| crystal | symmetry | theory | calculated band gap [eV] |
|---|---|---|---|
| SrHOI | No. 186 | r2SCAN+D4 | 4.19 |
| RbGaSi2S6 | P1 | HSE06 | 4.35 |
| Fe₂SrBa₃O₉ | No. 164 | WC | 0.80 |
| SnSrB₂S₆ | No. 148 | HSE06 | 2.03 |